| formula | space group | case | method | remark | result |
|---|---|---|---|---|---|
| WSnS3Se | Pm | - | rev-vdW-DF2 | - | volume per atom 22.2 A^3/atom |
| orthorhombic Cu3Ge | - | +0.75% biaxial strain in the (001) plane | PET-OMat-S (machine-learned potential) | without LO-TO splitting | ω_max(Γ) 228 1/cm |
| C16H16CuN4O8 | P-1 | - | r2SCAN+rVV10 | - | saturation magnetization 0.029 T |
| Ag2Cu2TiSe4 | I-42m | - | hybrid DFT (HSE06) | - | minimum optical phonon frequency ω_min at the Γ point (imaginary modes negative) 44.49 1/cm |